Simulation summary

1. double perovskite Sr2YRuO6: r2SCAN meta-GGA net magnetization 0.0 μB/atom
2. Ti6Co5Pd (Immm): r2SCAN meta-GGA net magnetization 0.4 μB/atom
3. MnAl (P4/mmm), spins parallel: HSE06 hybrid DFT net magnetization 1.7 μB/atom
4. Na4PaNp3N8 (R-3m): r2SCAN meta-GGA net magnetization 0.4 μB/atom
5. CoGaAl (I4/mmm): r2SCAN meta-GGA net magnetization 0.0 μB/atom
6. LaTi2In3 (P4/mmm): HSE06 hybrid DFT net magnetization 0.5 μB/atom
7. Mn5Ga6 (C2/m): r2SCAN meta-GGA net magnetization 0.0 μB/atom
8. Tl4MnSnF12 (R-3m): optB88-vdW net magnetization 0.2 μB/atom
9. AlVBO5 (Pnnm): r2SCAN+U net magnetization 0.0 μB/atom
10. CaZr2N3 (C2/m): r2SCAN meta-GGA net magnetization 0.0 μB/atom
11. Ni2ZrTe3 (P21/m): r2SCAN+rVV10 (remark: the magnetic order is undecided) net magnetization 0.1 μB/atom
12. ZnInF3 (P63/mmc): r2SCAN meta-GGA net magnetization 0.0 μB/atom